Simulation summary

At the HSE06 level, Cs2GeTeS2 (C2/m) shows a calculated min. direct gap of 2.65 eV, a bandgap calculated with spin–orbit coupling (SOC) of 2.45 eV and a calculated lowest direct bandgap including spin-orbit interaction of 2.54 eV.

According to HSE06, CaLu2HfSe6 (C2) has a calculated min. direct gap of 2.27 eV and a bandgap calculated with spin–orbit coupling (SOC) of 1.70 eV.

At the r2SCAN+rVV10 level, C13H10INO4 (P-1) shows a calculated min. direct gap of 2.37 eV and a bandgap calculated with spin–orbit coupling (SOC) of 2.36 eV.

According to HSE06, C14H15FN2O2S (P-1) has a calculated min. direct gap of 3.98 eV and a bandgap calculated with spin–orbit coupling (SOC) of 3.93 eV.

According to HSE06, Mn2HTeBr (C2) has a calculated min. direct gap of 2.68 eV.

In the lab, Ag2SnTe3 (phase not stated) shows a band gap of 0.08 eV (thermal gap, transport). At the HSE06 level, Ag2SnTe3 (Cmc2_1) shows a calculated min. direct gap of 0.61 eV, a bandgap calculated with spin–orbit coupling (SOC) of 0.37 eV and a calculated lowest direct bandgap including spin-orbit interaction of 0.37 eV.

At the HSE06 level, antifluorite Li2S (Fm-3m) shows a calculated min. direct gap of 5.40 eV.

Experiment gives SrTaO2N (I4/mcm) an optical gap of 2.1 eV (powder, diffuse reflectance onset). Experiment gives SrTaO2N (perovskite, I4/mcm) an optical gap of 2.1 eV (powder, 298 K, diffuse reflectance onset). At the HSE06 level, SrTaO2N (C222_1) shows a calculated min. direct gap of 2.15 eV, a bandgap calculated with spin–orbit coupling (SOC) of 2.01 eV and a calculated lowest direct bandgap including spin-orbit interaction of 2.06 eV.

According to r2SCAN+rVV10, KNa2Ag2Br5 (C2/m) has a calculated min. direct gap of 2.88 eV.

At the HSE06 level, Bi2TiO5 (Cmcm) shows a calculated min. direct gap of 2.89 eV, a bandgap calculated with spin–orbit coupling (SOC) of 2.58 eV and a calculated lowest direct bandgap including spin-orbit interaction of 2.75 eV.

At the HSE06 level, AlPSe3S (P1) shows a calculated min. direct gap of 2.67 eV and a bandgap calculated with spin–orbit coupling (SOC) of 2.33 eV.

According to HSE06, Cu2CoBr5 (Cm) has a calculated min. direct gap of 0.34 eV.